## hexagonal HHf2NbS6 (space group P6_3/mmc, #194)
r2SCAN+D4 results
remark: or more
largest principal value of the conduction-band effective mass tensor: 50 m_0
maximum eigenvalue of the hole effective-mass tensor: 50 m_0

## Si12O23 (space group P1)
r²SCAN results
remark: or more
largest principal value of the conduction-band effective mass tensor: 50 m_0
maximum eigenvalue of the hole effective-mass tensor: 50 m_0

## monoclinic O8TaTh2Y (space group P2/c, #13)
a calculation of effective masses (r2SCAN on HSE06's structure, without spin-orbit coupling) results
remark: or more
largest principal value of the conduction-band effective mass tensor: 50 m_0
maximum eigenvalue of the hole effective-mass tensor: 50 m_0

## orthorhombic F4FeITl2 (space group Amm2, #38)
r²SCAN results
remark: or more
largest principal value of the conduction-band effective mass tensor: 50 m_0
maximum eigenvalue of the hole effective-mass tensor: 50 m_0